Computed values

Q: What does r2SCAN give for BaMg2AsBi (space group Cm, monoclinic)?
A: The cell volume V (Z = 2) is 304.7 Å³.

Task: estimate the r2SCAN result for Be3AlTi4N7 (space group P3m1, trigonal).
Answer: cell volume V (Z = 1) 131.2 Å³

Task: estimate the r2SCAN-L result for MoW2N3 (space group R32).
Answer: cell volume V (hexagonal axes) 185.4 Å³ and number of formula units Z 3

Task: estimate the rigid-ion Morse (force field) result for SrZrO3 (space group Pnma).
Answer: cell volume V 280.5 Å³ and number of atoms in the cell 20